Calculated properties

Formula & Symmetry & System & Functional & Result \\
\hline
V2YLaO8 & I-4 & -3% biaxial strain in the (100) plane, other dimensions held & r²SCAN & lowest zone-center optical phonon frequency (negative if imaginary) 108.8 cm-1; mean high-frequency relative permittivity 4.708; long-wavelength refractive index n∞ averaged over polarisation directions 2.170 \\
Zn17NbSc & R3m & - & r²SCAN & ε′(633 nm) 6.7; absorptive part ε2 of the complex permittivity for 633 nm light 29 \\
AgAu7 & Fm-3m & - & r²SCAN with the coupling to phonons & γ (r2SCAN) 6.07 mJ/(mol K²) \\
Sr2MgBiSb & Cmc21 & - & r²SCAN+rVV10 & Sr root mean square displacement (1D RMSD) at 0 K 0.048 angstrom; Mg root mean square displacement (1D RMSD) at 0 K 0.062 angstrom; Bi root mean square displacement (1D RMSD) at 0 K 0.036 angstrom; Sb root mean square displacement (1D RMSD) at 0 K 0.043 angstrom \\
Fe2O5 (110) surface & I422 & - & r²SCAN+U & surface ionization potential (IP) 6.6 eV \\
Mg3Ca5 & Cmmm & - & r²SCAN & shortest Ca–Mg bond length 3.42 angstrom; minimum Ca–Ca interatomic distance 3.55 angstrom \\
PtHfBa2O6 & Fm-3m & - & PBEsol & νH 0.267; polycrystalline P-wave velocity 5.823 km/s; isotropic aggregate VS 3.284 km/s; θD from elastic constants 457.1 K \\
Si3N & P6322 & - & LDA & heat of formation 0.5 eV per atom \\